Computed values

When the (110) surface of Pr2BC2 in C2/m is calculated with DFT (r2SCAN), the vacuum work function is 2.49 eV.